With HSE, we obtain for CaSr3S3O in P4/mmm a cell volume (8 atoms) of 195.3 Å³.

Calculations on Al2ScBSb4 in P3m1 with PET-MAD-S 1.6 (machine-learned potential) yield a cell volume (Z = 1) of 223.0 Å³.

Calculations on OsP2 in Immm with PET-OMAD-S (machine-learned potential) (remark: doubtful) yield a unit cell volume (6 atoms) of 89.36 Å³.

Calculations on intermetallic WPt4 in I4/m with EAM (force field) yield a volume of the conventional unit cell (Z = 2) of 156.6 Å³ and a volume per atom of 15.66 Å³.

With SevenNet-0 (machine-learned potential), we obtain for BaAg2O2 (barium silver oxide) in P-3m1 (remark: doubtful: it relaxed to a cell whose proportions differ from the given one's by over 8%) a volume of the conventional unit cell (Z = 1) of 92.68 Å³ and a volume per atom of 18.54 Å³.

With GGA-PBEsol, we obtain for Pd3Mg3GeSb2 in Imm2 a volume of the unit cell of 355.1 Å³, a number of atoms in the cell of 18 and a volume per atom of 19.73 Å³.

With r²SCAN, we obtain for GeIrO4 in R-3m a volume of the conventional unit cell (hexagonal axes) of 211.3 Å³ and a number of atoms in the cell of 18.

With r²SCAN, we obtain for Ba4NaGe2ON5 in P-1 a conventional cell volume (Z = 2) of 489.8 Å³.

Calculations on intermetallic Pd2AgCu3 in P4/mmm with r2SCAN+SOC yield a unit-cell volume (Z = 1) of 81.41 Å³.

Calculations on Y6O in P-31m with GGA-PBEsol yield a cell volume V of 184.8 Å³ and a number of formula units Z of 1.

Calculations on A-type La2O3 with GGA-PBE yield a conventional cell volume (Z = 1) of 83.71 Å³ and a volume per atom of 16.74 Å³.

Calculations on Sr3Si5 (strontium silicide) in Fdd2 with r²SCAN yield a conventional cell volume of 1639 Å³ and a number of atoms in the cell of 64.